First-principles data

Q: What does DFT-r2SCAN give for the Hf-Fe-Al compound Hf4Fe5Al (P4/mmm)?
A: The distance to the convex hull is 153 meV per atom, the E_coh per atom is 5.38 eV atom⁻¹, the density of states at the Fermi energy is 0.29 per eV per atom, the bare linear specific-heat coefficient γb is 6.8 mJ/(mol K²), the density is 11.26 g cm⁻³ and the ΔEf with SOC is -0.153 eV atom⁻¹.

Task: estimate the r2SCAN+rVV10 result for thallium magnesium uranium telluride (Tl2MgUTe4) (P2/m).
Answer: distance to the convex hull 23 meV per atom, E_coh per atom 3.58 eV atom⁻¹, density of states at the Fermi energy 0.29 per eV per atom, bare linear specific-heat coefficient γb 5.44 mJ/(mol K²), density 7.39 g cm⁻³ and ΔEf with SOC -0.727 eV atom⁻¹

Q: What does DFT-r2SCAN give for the Rh-Pd-Al compound Rh5PdAl6 (Immm)?
A: The distance to the convex hull is 32 meV per atom, the E_coh per atom is 5.50 eV atom⁻¹, the density of states at the Fermi energy is 0.46 per eV per atom, the bare linear specific-heat coefficient γb is 13.1 mJ/(mol K²) and the density is 8.09 g cm⁻³.

Q: What does DFT-r2SCAN give for the Pd-Pt-Al compound Pd3PtAl4 (R3)?
A: The distance to the convex hull is 0.0 meV per atom, the E_coh per atom is 5.03 eV atom⁻¹, the density of states at the Fermi energy is 0.23 per eV per atom, the bare linear specific-heat coefficient γb is 4.32 mJ/(mol K²), the density is 8.96 g cm⁻³ and the ΔEf with SOC is -0.975 eV atom⁻¹.

Q: What does DFT-r2SCAN give for the Pd-Al-Sn compound Pd15AlSn4 (P4/mmm)?
A: The distance to the convex hull is 15 meV per atom, the E_coh per atom is 4.42 eV atom⁻¹, the density of states at the Fermi energy is 0.49 per eV per atom, the bare linear specific-heat coefficient γb is 23.2 mJ/(mol K²), the density is 11.08 g cm⁻³ and the ΔEf with SOC is -0.511 eV atom⁻¹.

Task: estimate the DFT-r2SCAN result for the W-Ru-Pt compound W2RuPt (P4/mmm).
Answer: distance to the convex hull 33 meV per atom, E_coh per atom 7.13 eV atom⁻¹, density of states at the Fermi energy 0.49 per eV per atom, bare linear specific-heat coefficient γb 4.64 mJ/(mol K²), density 18.45 g cm⁻³ and ΔEf with SOC -0.144 eV atom⁻¹

Q: What does r2SCAN+rVV10 give for cesium potassium vanadium bromide (CsK2VBr8) (P2/m)?
A: The distance to the convex hull is 31 meV per atom, the E_coh per atom is 3.03 eV atom⁻¹, the density of states at the Fermi energy is 0.15 per eV per atom, the bare linear specific-heat coefficient γb is 4.2 mJ/(mol K²) and the density is 4.03 g cm⁻³.

Q: What does PBEsol+DMFT give for a 2D sheet of niobium vanadium telluride (NbV3Te8) (R-3m) (thickness 1 layer)?
A: The Sommerfeld coefficient is 84.05 mJ/(mol K²).

Task: estimate the PBEsol+DMFT result for Hf3V3GeSi2 (P-62m).
Answer: Sommerfeld coefficient 69.300 mJ/(mol K²)

Task: estimate the r2SCAN+rVV10 result for orthorhombic tungsten ditelluride (WTe2).
Answer: distance to the convex hull 0.0 meV per atom, E_coh per atom 4.58 eV atom⁻¹, density of states at the Fermi energy 0.13 per eV per atom, bare linear specific-heat coefficient γb 0.93 mJ/(mol K²), density 9.23 g cm⁻³ and ΔEf with SOC -0.097 eV atom⁻¹
Experimentally, WTe2 (Pmn21) has a density of 9.43 g/cm³ and a formation enthalpy of -38 kJ/mol (single crystal, 298.15 K, fluorine combustion calorimetry).

Q: What does PBEsol+DMFT give for the Mo-Co-Ir compound Mo4Co3Ir3 (P3m1)?
A: The Sommerfeld coefficient is 55.42 mJ/(mol K²).

Task: estimate the DFT-r2SCAN result for lanthanum nickel gallium boride (LaNi3GaB) (P6/mmm).
Answer: distance to the convex hull 11 meV per atom, E_coh per atom 4.98 eV atom⁻¹, density of states at the Fermi energy 0.62 per eV per atom, bare linear specific-heat coefficient γb 8.76 mJ/(mol K²) and density 8.02 g cm⁻³

Task: estimate the PBEsol+DMFT result for Sr2Pd3O5 (Cmmm).
Answer: Sommerfeld coefficient 2.53 mJ/(mol K²)

Task: estimate the PBEsol+DMFT result for chromium silver sulfide (CrAg3S4) (P-43m).
Answer: Sommerfeld coefficient 55.032 mJ/(mol K²)

Q: What does DFT-r2SCAN give for zinc pyroarsenate (Zn2As2O7) (C2/c)?
A: The isochoric molar heat capacity at 50 K is 40 J/(mol K), the isochoric molar heat capacity at 100 K is 95 J/(mol K), the isochoric molar heat capacity at 200 K is 165 J/(mol K), the isochoric molar heat capacity at 298 K is 202 J/(mol K), the isochoric molar heat capacity at 600 K is 249 J/(mol K) and the isochoric molar heat capacity at 1000 K is 264 J/(mol K).

Task: estimate the DFT-r2SCAN result for lanthanum tantalum nitride (La2TaN3) (C2/c).
Answer: distance to the convex hull 9 meV per atom, E_coh per atom 6.54 eV atom⁻¹, density of states at the Fermi energy 0.15 per eV per atom, bare linear specific-heat coefficient γb 2.16 mJ/(mol K²), density 8.35 g cm⁻³ and ΔEf with SOC -1.512 eV atom⁻¹

Q: What does PBEsol+DMFT give for vanadium rhenium telluride (VRe3Te8) (R-3m)?
A: The Sommerfeld coefficient is 26.08 mJ/(mol K²).

Q: What does DFT-r2SCAN give for the Ta-Nb-Ga compound TaNb4Ga3 (I4/mcm)?
A: The distance to the convex hull is 24 meV per atom, the E_coh per atom is 5.67 eV atom⁻¹, the density of states at the Fermi energy is 0.57 per eV per atom, the bare linear specific-heat coefficient γb is 10.72 mJ/(mol K²), the density is 9.40 g cm⁻³ and the ΔEf with SOC is -0.398 eV atom⁻¹.

Task: estimate the DFT-r2SCAN result for the Sc-Cu-In compound Sc6Cu5In (Cmmm).
Answer: distance to the convex hull 31 meV per atom, E_coh per atom 4.13 eV atom⁻¹, density of states at the Fermi energy 0.60 per eV per atom, bare linear specific-heat coefficient γb 17.0 mJ/(mol K²) and density 5.42 g cm⁻³

Q: What does r2SCAN+rVV10, harmonic, at constant volume give for BaCdSiS4 (Ama2)?
A: The r²SCAN-calculated harmonic lattice heat capacity Cv at 298 K is 154.7 J/(mol K).

Q: What does PET-OMAD, anharmonic (SCPH), at 300 K, on a structure that the potential relaxed and DFT didn't give for Cu8In4Al4Te15S (P1) (temperature: 300)?
A: The volume at 300 K from SCPH with a machine-learned potential is 27.91 Å^3/atom and the SCPH vibrational entropy S_vib at 300 K (MLIP) is 1293 J/(mol K).

Q: What does PBEsol, harmonic give for Hg4TeSe2S (I-42m)?
A: The upper bound over lower bound of the lowest phononic bandgap from DFT-PBEsol (taken as 1 without a gap) is 1.21, the phonon zero-point energy (ZPE) with the PBEsol functional is 20.0 meV per atom and the S_vib (298 K, PBEsol) is 396.8 J/(mol K).

Q: What does DFT-r2SCAN give for the Fe-Ag-Ga compound FeAgGa (P4/nmm)?
A: The distance to the convex hull is 38 meV per atom, the E_coh per atom is 3.50 eV atom⁻¹, the density of states at the Fermi energy is 0.28 per eV per atom, the bare linear specific-heat coefficient γb is 1.98 mJ/(mol K²) and the density is 8.91 g cm⁻³.

Task: estimate the PBEsol+DMFT result for Pd8InGa2 (Immm).
Answer: Sommerfeld coefficient 7.59 mJ/(mol K²)